Calculated properties

With r2SCAN0, we obtain for GaAl2N3 [P63mc] a unit cell volume of 126.7 Å³ and a number of atoms in the cell of 12.
With PBEsol, we obtain for MoZr2Li [P4/mmm, #123] (remark: doubtful: it relaxed to a cell whose proportions differ from the given one's by over 8%) a unit cell volume of 74.89 Å³, a number of formula units Z of 1 and a volume per atom of 18.72 Å³.
Calculations on Ti2CaSrO6 [Imm2, #44] with SevenNet-l3i5 (machine-learned potential) yield a unit cell volume of 238.6 Å³ and a number of formula units Z of 2.
Calculations on CoRh [P-6m2, #187] with MACE-MPA-0 (machine-learned potential) yield a unit cell volume of 25.79 Å³ and a number of atoms in the cell of 2.
Calculations on BiSnPtIr2Hf2ScTe [Imm2, #44] with r2SCAN yield a unit cell volume (Z = 2) of 386.8 Å³.
Calculations on ZrHfSe4 [P2/m, #10] with rev-vdW-DF2 yield a unit cell volume of 154.8 Å³ and a number of formula units Z of 1.
With PBE, we obtain for CeTl2P2S7 [P2_1/c, #14] a unit cell volume of 1349 Å³ and a number of formula units Z of 4.
With PBEsol, we obtain for K3TeF [Pm-3m, #221] a unit cell volume (5 atoms) of 142.4 Å³.
Calculations on IrFe2Zr3 [P4/mmm, #123] with PBEsol yield a unit cell volume of 96.57 Å³ and a number of atoms in the cell of 6.
Calculations on CmSe2 [Fm-3m, #225] with PBEsol+U yield a unit cell volume (12 atoms) of 321.9 Å³ and a volume per atom of 26.82 Å³.
With SevenNet-l3i5 (machine-learned potential), we obtain for Al4ZnMgSe8 [F-43m, #216] a unit cell volume of 1248 Å³ and a number of formula units Z of 4.
Calculations on kyawthuite (BiSbO4) with r2SCAN+rVV10 yield a unit cell volume of 309.4 Å³ and a number of atoms in the cell of 24.
Calculations on Ga6PtK [P4/mmm, #123] with PBEsol yield a unit cell volume of 156.2 Å³ and a number of formula units Z of 1.
With r2SCAN, we obtain for SrPbPBr [R3m, #160] a unit cell volume (hexagonal axes, 12 atoms) of 380.9 Å³.
Calculations on Ni3MnMg2 [P6_3/mmc, #194] with PET-OMat-S (machine-learned potential) yield a unit cell volume of 162.7 Å³ and a number of atoms in the cell of 12.
Calculations on PdV5 [Cmmm, #65] with r2SCAN yield a unit cell volume of 161.2 Å³ and a number of atoms in the cell of 12.
With PBE, we obtain for Zn3Li2S4 [P-43m, #215] a unit cell volume (9 atoms) of 170.5 Å³ and a volume per atom of 18.95 Å³.
With r2SCAN+U, we obtain for AlInNi2O5 [P2_1, #4] a unit cell volume (Z = 8) of 766.1 Å³ and a volume per atom of 10.64 Å³.
Calculations on Co2SbAsS2 [P2_1, #4] with r2SCAN+rVV10 yield a unit cell volume of 183.8 Å³ and a number of atoms in the cell of 12.
Calculations on Sc3InY2N6 [Pmmm] with r2SCAN yield a unit cell volume (12 atoms) of 153.6 Å³ and a volume per atom of 12.80 Å³.
With r2SCAN+rVV10, we obtain for OsIrSbTeSeS [P2_1, #4] a unit cell volume of 229.8 Å³ and a number of atoms in the cell of 12.
Calculations on BeB2Se4 [P4_2/m, #84] with r2SCAN yield a unit cell volume (14 atoms) of 396.5 Å³.
With r2SCAN+rVV10, we obtain for Cs3PtO4 [I4/mmm] a unit cell volume of 356.3 Å³ and a number of atoms in the cell of 16.
Calculations on ZrHfN2 [Pmmn, #59] with PET-OMAD-S (machine-learned potential) yield a unit cell volume of 92.30 Å³, a number of formula units Z of 2 and a volume per atom of 11.54 Å³.
With r2SCAN0, we obtain for Mg3GeO [Pm-3m, #221] a unit cell volume (5 atoms) of 72.44 Å³.
Calculations on inverse spinel Fe2NiO4 [Imma, #74] with vdW-DF-cx yield a unit cell volume of 280.6 Å³, a number of formula units Z of 4 and a volume per atom of 10.02 Å³.
Calculations on SnPtS [Pca2_1, #29] with PET-MAD-S 1.6 (machine-learned potential) yield a unit cell volume (12 atoms) of 234.6 Å³.
Calculations on In2ScNa3S6 [C2/m, #12] with r2SCAN yield a unit cell volume (24 atoms) of 498.0 Å³.
Calculations on KLi2Pb2Cl8 [P-1] with r2SCAN yield a unit cell volume (Z = 1) of 381.4 Å³.
Calculations on B3N2P [I-4m2, #119] with r2SCAN yield a unit cell volume of 92.01 Å³ and a number of formula units Z of 2.
Calculations on AlRuCoV [F-43m, #216] with r2SCAN yield a unit cell volume (Z = 4) of 201.4 Å³.
With r2SCAN, we obtain for Hf4Ag3Au5 [I4mm] a unit cell volume of 447.9 Å³ and a number of formula units Z of 2.